r²SCAN+rVV10 predicts that α-Cs3Sb2Cl9 (P-3m1) has an EFG V_zz (Sb) of -5.43 ×10²¹ V/m², an EFG asymmetry parameter η at the Sb site of 0.00, an absolute value of the nuclear quadrupole coupling constant of antimony of 71.2 MHz and a highest Sb NQR frequency of 21.4 MHz. r²SCAN+rVV10 gives InRhI6 (C2) an EFG V_zz (In) of 1.99 ×10²¹ V/m², an EFG asymmetry parameter η at the In site of 0.30, an absolute value of the nuclear quadrupole coupling constant of indium of 37.1 MHz, a highest In NQR frequency of 6.14 MHz, an EFG V_zz (Rh) of 1.24 ×10²¹ V/m² and an EFG asymmetry parameter η at the Rh site of 0.72. r²SCAN predicts that SrCu2Al (R3m) has an EFG V_zz (Sr) of -7.47 ×10²¹ V/m², an EFG asymmetry parameter η at the Sr site of 0.00, an absolute value of the nuclear quadrupole coupling constant of strontium of 55.1 MHz, a highest Sr NQR frequency of 9.19 MHz, an EFG V_zz (Al) of 2.46 ×10²¹ V/m² and an EFG asymmetry parameter η at the Al site of 0.00. r²SCAN gives MgRh₂Y₂ (Immm) an EFG V_zz (Y) of -3.97 ×10²¹ V/m², an EFG asymmetry parameter η at the Y site of 0.36, an EFG V_zz (Mg) of 2.74 ×10²¹ V/m², an EFG asymmetry parameter η at the Mg site of 0.49, an absolute value of the nuclear quadrupole coupling constant of magnesium of 13.2 MHz and a highest Mg NQR frequency of 3.79 MHz. r²SCAN+rVV10 gives Ag₆Br₁₂Re (R3̄) an EFG V_zz (Ag) of -4.50 ×10²¹ V/m², an EFG asymmetry parameter η at the Ag site of 0.66, an EFG V_zz (Re) of -0.23 ×10²¹ V/m², an EFG asymmetry parameter η at the Re site of 0.00, an absolute value of the nuclear quadrupole coupling constant of rhenium of 10.9 MHz and a highest Re NQR frequency of 3.26 MHz. r²SCAN gives Al₅Cu₁₂Y₂ (R3̄m) an EFG V_zz (Y) of 1.53 ×10²¹ V/m² and an EFG asymmetry parameter η at the Y site of 0.00. r²SCAN predicts that CuRuZr₂ (P4/mmm) has an EFG V_zz (Zr) of 4.88 ×10²¹ V/m², an EFG asymmetry parameter η at the Zr site of 0.65, an absolute value of the nuclear quadrupole coupling constant of zirconium of 20.8 MHz, a highest Zr NQR frequency of 5.82 MHz, an EFG V_zz (Ru) of -1.16 ×10²¹ V/m² and an EFG asymmetry parameter η at the Ru site of 0.00. r²SCAN gives ScPtAs (P-62m) an EFG V_zz (Sc) of -1.76 ×10²¹ V/m², an EFG asymmetry parameter η at the Sc site of 0.76, an absolute value of the nuclear quadrupole coupling constant of scandium of 9.38 MHz and a highest Sc NQR frequency of 1.88 MHz. r²SCAN predicts that CoYZn₄ (F4̄3m) has an EFG V_zz (Y) of -0.61 ×10²¹ V/m², an EFG asymmetry parameter η at the Y site of 0.00, an EFG V_zz (Co) of 0.19 ×10²¹ V/m², an EFG asymmetry parameter η at the Co site of 0.00, an absolute value of the nuclear quadrupole coupling constant of cobalt of 1.94 MHz and a highest Co NQR frequency of 0.416 MHz. r²SCAN+rVV10 predicts that AsCd₂Cl₂ (P2₁/c) has an EFG V_zz (As) of 17.8 ×10²¹ V/m², an EFG asymmetry parameter η at the As site of 0.33, an absolute value of the nuclear quadrupole coupling constant of arsenic of 134 MHz and a highest As NQR frequency of 68.0 MHz. r²SCAN gives Mo₄V₈W (Cm) an EFG V_zz (W) of -2.53 ×10²¹ V/m² and an EFG asymmetry parameter η at the W site of 0.55. r²SCAN predicts that Ag₂S₂O₇ (silver pyrosulfate) (C2/m) has an EFG V_zz (Ag) of 4.10 ×10²¹ V/m², an EFG asymmetry parameter η at the Ag site of 0.19, an EFG V_zz (S) of 9.64 ×10²¹ V/m², an EFG asymmetry parameter η at the S site of 0.02, an absolute value of the nuclear quadrupole coupling constant of sulfur of 16.2 MHz and a highest S NQR frequency of 8.09 MHz.